Computed values

Rb3Ca2PaSe6 [C2/m] by DFT-HSE06 -> computed smallest direct gap 3.07 eV, computed band gap in the presence of spin-orbit coupling 2.90 eV, computed minimum vertical band gap in the presence of SOC 2.93 eV
TlIn5Se8 [C2/m] by r2SCAN+rVV10 -> computed smallest direct gap 1.52 eV, computed band gap in the presence of spin-orbit coupling 1.34 eV
Pb2FeRuO6 [C2/m] by DFT-HSE06 -> computed smallest direct gap 1.71 eV
Ag2MoO2F4 [C2/m] by DFT-HSE06 -> computed smallest direct gap 2.45 eV, computed band gap in the presence of spin-orbit coupling 2.27 eV
Ba2AuP3 [P21/c] by r2SCAN+rVV10 -> computed smallest direct gap 0.60 eV, computed band gap in the presence of spin-orbit coupling 0.52 eV
Si2C3H6Cl4 [P-1] by r2SCAN+rVV10 -> computed smallest direct gap 5.80 eV
PbPtSe3 [Pnma] by DFT-HSE06 -> computed smallest direct gap 0.94 eV
ordered Mg0.8Zn0.2S [I4/m] by DFT-HSE06 -> computed smallest direct gap 3.25 eV